Simulation summary

Calculations on IrPt7 [Fm-3m] with r2SCAN yield a volume of the conventional unit cell (Z = 4) of 484.5 Å³.
Calculations on ScAsS3 [P2_1/m] with HSE06+D3(BJ) yield a volume of the conventional unit cell of 203.4 Å³ and a number of formula units Z of 2.
Calculations on Na2TlGaSe6 [Cm] with HSE06 yield a volume of the conventional unit cell of 556.4 Å³ and a number of formula units Z of 2.
Calculations on Cu2SO5 [C2/m] with PBE yield a volume of the conventional unit cell of 406.7 Å³ and a number of formula units Z of 4.
Calculations on Cs2TaCl6 [P-3m1] with r2SCAN yield a volume of the conventional unit cell of 271.8 Å³ and a number of formula units Z of 1.
With HISS+SOC, we obtain for SrPbHgO2ICl [Cm] a volume of the conventional unit cell of 346.6 Å³ and a number of atoms in the cell of 14.
Calculations on SrGa2S4 [I422] with PBEsol+D3(BJ) yield a volume of the conventional unit cell (14 atoms) of 308.9 Å³.
With r2SCAN+U+rVV10, we obtain for Fe11O12 [P-1] a volume of the conventional unit cell (Z = 1) of 235.3 Å³.
With r2SCAN, we obtain for SrPtZn [P-6m2] a volume of the conventional unit cell (3 atoms) of 70.79 Å³.
With r2SCAN+rVV10, we obtain for SrZnO2 [Pnma] a volume of the conventional unit cell of 217.0 Å³ and a number of formula units Z of 4.
Calculations on Ni3HgAl2 [P4/mmm] with r2SCAN yield a volume of the conventional unit cell of 77.46 Å³ and a number of formula units Z of 1.
With PET-OMAD-S (machine-learned potential), we obtain for ScHfBi [I4/mmm] a volume of the conventional unit cell of 278.5 Å³ and a number of formula units Z of 4.